First-principles data

crystal  space group  method  unit cell volume [Å³]  number of atoms in the cell
Ta₂Co₂GaSb (tantalum cobalt gallium antimonide)  P-4m2  r2SCAN+rVV10  96.90  6